DFT results

NiAl (110)/orthorhombic perovskite-structured SrHfO₃ (001) was studied in r²SCAN+rVV10, where its interlayer distance at the interface equals 2.05 angstrom. Within r²SCAN, PbGaTeO6 in P-31c is found to have a DOS at EF with SOC of 0.24 per eV per atom.